Reported measurements

Experiments find that Nb3Al (Cr3Si type, Pm-3n, 8 atoms per cell, annealed) has a unit cell volume of 139.5 Å³.

Experiment gives CoSb2O6 (trirutile, P42/mnm, 18 atoms per cell) a unit cell volume of 199.1 Å³.